Calculated properties

Formula & Symmetry & System & Method & Remark & Result \\
\hline
monoclinic ZrO$_2$ & - & complex of an O monovacancy and N replacing O ($\mathrm{V_{O}}$–$\mathrm{N_{O}}$) & HSE06 hybrid DFT & N_O–v_O(+6) may not be converged & transition level above valence band (+6/+4) 1.28 eV; transition level below conduction band (+6/+4) 3.92 eV \\
SiS2 & P21/c & S on Si's site & HSE06 hybrid DFT & further charges may be stable & transition level above valence band (+2/+1) 1.05 eV; transition level below conduction band (+2/+1) 3.03 eV; transition level above valence band (+1/0) 1.12 eV; transition level below conduction band (+1/0) 2.96 eV; transition level above valence band (0/-2) 2.61 eV; transition level below conduction band (0/-2) 1.47 eV \\
cubic spinel AgIn$_5$S$_8$ & F-43m, No. 216 & native Ag interstitial ($\mathrm{Ag_{i}}$) & HSE06 hybrid DFT & - & transition level above valence band (+1/0) 0.94 eV; transition level below conduction band (+1/0) 0.01 eV \\
Zn$_3$O(SO$_4$)$_2$ & P2$_1$/m, No. 11 & O monovacancy ($\mathrm{V_{O}}$), atomic position 2e: 0.98, 0.25, 0.51 & HSE06 hybrid DFT & further charges may be stable & transition level above valence band (+2/0) 1.90 eV; transition level below conduction band (+2/0) 3.72 eV \\
BeZnGe2As4 & I-4 & Al on Be's site & DD-RSH-CAM & - & transition level above valence band (+1/0) 1.32 eV; transition level below conduction band (+1/0) 0.02 eV \\
Sr$_2$ZrO$_4$ & Pbam, No. 55 & native Zr interstitial ($\mathrm{Zr_{i}}$) & HSE06 hybrid DFT & further charges may be stable & transition level above valence band (+1/0) 4.28 eV; transition level below conduction band (+1/0) 0.83 eV \\
β-Si$_3$N$_4$ & P6$_3$/m, No. 176 & Zn replacing Si ($\mathrm{Zn_{Si}}$) & HSE06 hybrid DFT & further charges may be stable & transition level above valence band (0/-1) 0.74 eV; transition level below conduction band (0/-1) 5.03 eV; transition level above valence band (-1/-2) 1.55 eV; transition level below conduction band (-1/-2) 4.22 eV \\
AuOF & R-3, No. 148 & Li interstitial defect ($\mathrm{Li_{i}}$) & HSE06 hybrid DFT & further charges may be stable & transition level above valence band (+1/0) 2.48 eV; transition level below conduction band (+1/0) 0.74 eV \\